DFT results

HSE06 run on alpha-Al2O3 (space group R-3c, no. 167), interstitial oxygen adjacent to a hydrogen interstitial defect (remark: the host may rearrange around H_i–O_i(+3); shallow levels aren't counted) finished: max. stable charge state = 3 e
HSE06 run on 4H-SiC, fluorine interstitial defect adjacent to a missing silicon atom (remark: v_Si–F_i(+1) can rearrange into a lower defect; v_Si–F_i can rearrange into a lower defect; shallow levels aren't counted) finished: max. stable charge state = 1 e
HSE06 run on tungstenite (WS2) (space group P6_3/mmc, no. 194), substitutional carbon impurity at the sulfur site adjacent to a substitutional carbon impurity at the sulfur site (remark: shallow levels aren't counted) finished: max. stable charge state = 0 e, minimum stable charge = -2 e
HSE06 run on AlN, missing nitrogen atom adjacent to a substitutional beryllium impurity at the aluminum site (remark: shallow levels aren't counted) finished: max. stable charge state = 2 e, minimum stable charge = -1 e